Compound, Space group, Case, Method, Result, measured
monoclinic manganese(III) arsenate, P21/c, -, r2SCAN+U, highest phonon frequency 939 cm-1; highest longitudinal phonon frequency at gamma 939 cm-1; mean phonon frequency 415 cm-1; Debye temperature of the mean phonon frequency 795 K; widest phonon gap 132 cm-1; zero point energy 77.1 meV/atom, -
monoclinic ZnPd2Ca8, Cm, -, DFT-r2SCAN, nearest neighbours (Ca–Pd) 2.97 Å; nearest neighbours (Ca–Zn) 3.19 Å, -
TlMnScBr6, P-31c, -, r2SCAN+U+rVV10 shifted to the HSE06 gap, onset of direct absorption at 1 per μm 3.77 eV; computed onset above band gap 0.10 eV; onset of direct absorption at 10 per μm 3.98 eV; direct absorption at 589 nm 0.00 per μm; efficiency of an ideal solar cell 0.5 μm thick by direct absorption 0.3 %, -
NH6AsO4, I-42d, -, SCAN, formation energy -0.94 eV per atom, formation enthalpy -251.47 kcal/mol (298 K)
C15H17N3O2S, P-1, -, r2SCAN+rVV10, computed band gap 1.43 eV, -
trigonal CdAs2O6(10-10)/InSe(0001) [P-6m2] stack, -, -, r2SCAN+rVV10 with HSE06 band edges, valence offset (film less substrate) -3.73 eV; conduction offset (film less substrate) -0.61 eV, -
orthorhombic Tl4NaI5, Immm, -, r2SCAN+rVV10, mean Bader basin volume (Na) 10.9 Å³; mean Bader basin volume (Tl) 33.4 Å³; mean Bader basin volume (I) 51.5 Å³, -
cubic InZrRh2, Fm-3m, -, DFT-r2SCAN, reflectance (450 nm) 47 %; reflectance (550 nm) 38 %; reflectance (633 nm) 45 %; reflectance (650 nm) 47 %, -
orthorhombic IrGaS, Pmn21, -, DFT-r2SCAN, elastic constant (C44) 119 GPa; elastic constant (C55) 59.8 GPa; elastic constant (C66) 96.0 GPa, -
orthorhombic BeTiSi, Imma, -, DFT-r2SCAN, bulk modulus 159 GPa, -
MnRh3In2, P-3m1, -, DFT-r2SCAN, elastic constant (C11) 290 GPa; elastic constant (C12) 118 GPa; elastic constant (C13) 111 GPa; elastic constant (C33) 300 GPa; elastic constant (C44) 71.5 GPa; elastic constant (C14) -19.6 GPa, -
monoclinic GaBi2S4Cl, C2/m, -, r2SCAN+rVV10, nearest neighbours (Ga–S) 2.40 Å; nearest neighbours (Bi–S) 2.66 Å; nearest neighbours (Bi–Cl) 3.06 Å, -
LaCo3Ni2, P6/mmm, -, DFT-r2SCAN, "electrons per atom (filled shells, La 5d) 2.6; band centre from the Fermi level (filled shells, La 5d) -2.79 eV; electrons per atom (filled shells, La 4f) 0.3; band centre from the Fermi level (filled shells, La 4f) -1.79 eV; electrons per atom (filled shells, Co 3d) 7.7; band centre from the Fermi level (filled shells, Co 3d) -2.37 eV", -
orthorhombic VCu3Se2S2, Cmm2, absolute temperature 300 K, DFT-r2SCAN, lattice thermal conductivity 8.4 W/(m K); isotopically pure lattice thermal conductivity 8.6 W/(m K); lattice thermal conductivity in 100 nm grains 4.0 W/(m K); lattice thermal diffusivity 4.6 mm²/s; isochoric heat capacity 1.83 MJ/(m³ K); heat capacity weighted anharmonic linewidth percent of frequency 1.3, -
rhombohedral YRhB2O6, R32, -, "r2SCAN, Reuss's bound at 300 K", Reuss bulk modulus at 300 K by r2SCAN 169.3 GPa, -
Co2Pd6Cu, P-6m2, -, DFT-r2SCAN, interband ε2 (3 eV) 12; interband ε2 (5 eV) 5.2, -
SmGa, Cmcm, -, DFT-r2SCAN, resistivity times mean free path along worst axis 28.4 ×10⁻¹⁶ Ω m²; spin polarisation of current 26 %, -
Mo0.25W0.75Te2 on GaS, -, -, r2SCAN+rVV10 with HSE06 band edges, electron barrier from the lower sheet into the upper -0.0657 eV, -
Y8Sb3PTe4, R-3m, -, r2SCAN+rVV10, states at Fermi level with spin-orbit coupling 0.44 per eV per atom, -
orthorhombic AcPb2KCl8, Pmmm, -, r2SCAN+rVV10, "electrons per atom (filled shells, K 3p) 6.0; band centre from the valence band top (filled shells, K 3p) -11.00 eV; electrons per atom (filled shells, Pb 6s) 2.0; band centre from the valence band top (filled shells, Pb 6s) -5.69 eV; electrons per atom (filled shells, Pb 6p) 1.2; electrons per atom (filled shells, Ac 6d) 1.5", -
tetragonal Cu4EuCeSi4, P4/mmm, -, DFT-r2SCAN, mean Bader basin volume (Ce) 19.5 Å³; mean Bader basin volume (Eu) 17.8 Å³; mean Bader basin volume (Cu) 14.1 Å³; mean Bader basin volume (Si) 17.5 Å³, -
monoclinic Sr2PO4I, P21/c, -, DFT-r2SCAN, energy above hull 0.0 meV/atom; cohesive energy 5.41 eV/atom; density 4.13 g/cm³; formation energy with spin-orbit coupling -2.958 eV/atom, -
orthorhombic Fe2ScSi2, Pbcm, -, r2SCAN shifted to the HSE06 gap, computed onset above band gap 0.26 eV; onset of direct absorption at 10 per μm 0.59 eV; direct absorption at 589 nm 72 per μm; efficiency of an ideal solar cell 0.5 μm thick by direct absorption 0.3 %, -
Pnma Ni3B(001) on Pmn21 Cu2CdSiS4(110), -, -, r2SCAN+rVV10, shortest distance across 2.12 Å; interface dipole 0.24 eV, -